Formula & Symmetry & Case & Theory & Remark & Result \\
\hline
Cs2LiTlF6 & Fm-3m & - & r²SCAN & - & average volume per atom 16.8 Å³/atom \\
HgZn$_{2}$Cd$_{2}$STe$_{4}$ & #1 & P1 order with 56% unlike pairs & PBEsol & - & formation energy per atom -0.38 eV per atom \\
Zr$_{3}$GeO$_{8}$ & #121 & Nb substitutional on Zr, site 2a at 0 0 0 & HSE06 & - & emission FWHM at room temperature for hole capture in charge state 0 0.63 eV \\
TiBrCl & #31 & - & r2SCAN+U+rVV10 & - & computed band-gap energy 2.11 eV \\
4H-SiC covered by a-Zn$_{0.6}$Si$_{0.4}$O$_{1.4}$ & - & - & r2SCAN with hybrid band edges & a learned potential made the glass & hole barrier height 2.485 eV \\
K2Mg2AsP & P4mm & P vacancy, in the growth that favours it most & r2SCAN+rVV10 with HSE06 band edges & - & formation energy for E$_{F}$ in the middle of the band gap 1.04 eV \\
C$_{16}$H$_{16}$O$_{7}$ & #43 & - & r2SCAN+rVV10 & - & average volume per atom 8.6 Å³/atom \\
Ba$_{2}$Cu$_{3}$P$_{4}$ & #72 & - & r2SCAN with spin–orbit coupling & The undoped crystal's own electrons and holes change the coefficient by 10 μV/K or more up to 10²¹ per cm³ at 300 K, up to 10²¹ at 600 K and up to 10²¹ at 900 K, and the second set's often at heavier doping and lower temperature too. Those values, of which some even have their sign reversed, hang on the overlap, and on giving electrons and holes the same relaxation time. r2SCAN can close a real gap. HSE06 gives these bands no gap & intrinsic a-axis conductivity per unit relaxation time (σ$_{a}$/τ) at room temperature 230 ×10¹⁸ per Ω m s; intrinsic a-axis conductivity per unit relaxation time (σ$_{a}$/τ) at T = 600 K 220 ×10¹⁸ per Ω m s; intrinsic a-axis conductivity per unit relaxation time (σ$_{a}$/τ) at T = 900 K 200 ×10¹⁸ per Ω m s; intrinsic electrical conductivity in the b direction divided by the relaxation time at room temperature 110 ×10¹⁸ per Ω m s; intrinsic electrical conductivity in the b direction divided by the relaxation time at 600 K 100 ×10¹⁸ per Ω m s; intrinsic electrical conductivity in the b direction divided by the relaxation time at 900 K 100 ×10¹⁸ per Ω m s \\
PZT 25/75 & #107 & O monovacancy, site 4b at 0 0.5 0.07 & DD-RSH-CAM & - & transition level ε(2+/+) measured from the VBM 2.82 eV; transition level ε(+/0) measured from the VBM 3.46 eV \\
Ti$_{2}$Rh$_{3}$Sn$_{2}$ & #160 & - & r²SCAN & - & shear modulus 23.8 GPa; E 68.2 GPa; Poisson's ratio 0.43; crystallographic density D$_{x}$ 8.92 g/cm3; B 171 GPa; universal elastic anisotropy (A$_{U}$) 38 \\
TaAl & Fd-3m & - & r2SCAN+rVV10 & - & average volume per atom 16.5 Å³/atom \\
Mg6AuZn & I4/mmm & - & r²SCAN & - & plasma frequency ω$_{p}$ 7.29 eV; v$_{F}$,rms 11.1 ×10⁵ m/s; ρ$_{0}$ × λ 10.8 ×10⁻¹⁶ Ω m²; plasma frequency along the direction where it is lowest 7.07 eV; ω$_{p}$,max 7.40 eV; figure of merit ρλ along the optimal transport axis 10.6 ×10⁻¹⁶ Ω m² \\